First-principles data

At the hybrid DFT (HSE06) level, VCsN2 (Fd-3m) shows a volume of the unit cell of 567.5 Å³ and a number of atoms in the cell of 32.
At the DFT (r2SCAN) level, Li2Y3CuGe3 (Amm2) shows a volume of the unit cell of 355.7 Å³ and a number of formula units Z of 2.
At the r²SCAN+rVV10 level, SnNaBr3 (R3c) shows a volume of the unit cell (hexagonal axes, 30 atoms) of 972.9 Å³ and a volume per atom of 32.43 Å³.
According to r²SCAN+rVV10, C12H16K2N12O16Zn (C2/m) has a volume of the unit cell (118 atoms) of 1114 Å³.
According to PET-MAD-S 1.6 (machine-learned potential), GaAl3Sb2As2 (Cmm2) has a volume of the unit cell of 416.5 Å³ and a number of atoms in the cell of 16.
At the r²SCAN+rVV10 level, IrSbSe4 (C2/m) shows a volume of the unit cell (12 atoms) of 286.4 Å³.
At the DFT-PBEsol level, CuYMgAsP (Cm) shows a volume of the unit cell (20 atoms) of 385.6 Å³.
According to DFT-PBEsol, CdMgO2 (Pmmn) has a volume of the unit cell of 90.26 Å³, a number of formula units Z of 2 and a volume per atom of 11.28 Å³.
At the hybrid DFT (HSE06) level, CaN6 (Fddd) shows a volume of the unit cell of 753.0 Å³ and a number of formula units Z of 8.
At the SOGGA11 level, W4VB6 (Cmmm) shows a volume of the unit cell (Z = 2) of 218.7 Å³.
At the PET-OMAD-S (machine-learned potential) level, HfMoS4 (Cmmm) shows a volume of the unit cell of 239.1 Å³ and a number of formula units Z of 2.
At the r²SCAN+rVV10 level, HgAu2P2 (Cmcm) shows a volume of the unit cell of 412.6 Å³ and a number of formula units Z of 4.
According to hybrid DFT (HSE06), omeiite (OsAs2) (Pnnm) has a volume of the unit cell (6 atoms) of 100.7 Å³.
At the DFT (r2SCAN) level, Ru2CaS5O (Cm) shows a volume of the unit cell of 300.4 Å³ and a number of formula units Z of 2.
At the r²SCAN+rVV10 level, BaCsAs3 (C2/m) shows a volume of the unit cell (Z = 4) of 696.2 Å³.
According to r²SCAN+rVV10, RaSnO3 (P63/mmc) has a volume of the unit cell of 309.4 Å³, a number of atoms in the cell of 20 and a volume per atom of 15.47 Å³.
According to r²SCAN+U, melilite-type MnBa2Si2O7 has a volume of the unit cell (Z = 2) of 375.8 Å³.
At the DFT-PBEsol level, GeSi5 (I-4m2) shows a volume of the unit cell of 245.4 Å³ and a number of formula units Z of 2.
At the DFT (r2SCAN) level, SnZnBa6O2 (Imm2) shows a volume of the unit cell (40 atoms) of 1298 Å³.
According to DFT (r2SCAN), LaRh2NiGa4 (R-3m) has a volume of the unit cell (hexagonal axes) of 406.9 Å³, a number of formula units Z of 3 and a volume per atom of 16.95 Å³.
According to DFT-PBEsol, L12 CrNi3 (Pm-3m) has a volume of the unit cell (4 atoms) of 42.73 Å³ and a volume per atom of 10.68 Å³.
According to DFT-PBEsol, K2RbCsOI2 (I4mm) has a volume of the unit cell (14 atoms) of 526.0 Å³.
According to DFT (r2SCAN), Mo3Mn3C (Fd-3m) has a volume of the unit cell (112 atoms) of 1449 Å³.
At the DFT (LDA) level, SnCa2S3 (P-3m1) shows a volume of the unit cell (Z = 1) of 134.3 Å³.
According to BLYP, AuPtCaSr (F-43m) has a volume of the unit cell of 415.4 Å³ and a number of formula units Z of 4.
According to r²SCAN+SOC, TiY2N3 (Cmmm) has a volume of the unit cell of 312.0 Å³ and a number of formula units Z of 4.
According to DFT (r2SCAN), AuAg2 (P-3m1) has a volume of the unit cell of 52.14 Å³ and a number of formula units Z of 1.
At the revPBE+D3 level, Tl2TeI6 (P21/c) (remark: D3 may have made this false) shows a volume of the unit cell (Z = 2) of 779.2 Å³ and a volume per atom of 43.29 Å³.
At the PET-MAD-S 1.6 (machine-learned potential) level, Cu2Ru3Mo (P4/mmm) shows a volume of the unit cell (6 atoms) of 79.76 Å³.
According to PET-MAD-S 1.6 (machine-learned potential), GaCuYMg (F-43m) has a volume of the unit cell (16 atoms) of 306.6 Å³ and a volume per atom of 19.16 Å³.
At the r²SCAN+U level, Mo5GdO8 (P21/c) shows a volume of the unit cell (Z = 4) of 710.6 Å³.
At the MACE-MPA-0 (machine-learned potential) level, SnAg2BeTe4 (Ama2) shows a volume of the unit cell of 1001 Å³, a number of formula units Z of 4 and a volume per atom of 31.28 Å³.